Calculated properties

Calculations on CsUIrS3 (space group Cmcm) with r2SCAN+rVV10 yield a volume of the unit cell (Z = 4) of 589.7 Å³.
Calculations on Nb4V6Pt5B18 (space group P-3m1) with r2SCAN meta-GGA yield a unit cell volume (Z = 1) of 320.4 Å³.
With GGA-PBEsol, we obtain for cristobalite-type BPO4 (space group I-4) a unit-cell volume of 128.3 Å³ and a number of atoms in the cell of 12.
Calculations on fcc Cu with LAK yield a unit cell volume (4 atoms) of 48.88 Å³ and a volume per atom of 12.22 Å³.